Computed values

orthorhombic Zn3PtPd4 (space group Pmmm) / r2SCAN meta-GGA / CIE 1976 lightness 83 / CIELAB a* 0.00 / colour coordinate b* 3 / C* 4
Mg2ZrTiO6 (space group P21/c) / rigid-ion Morse (force field) / volume per atom 10.8 Å³ per atom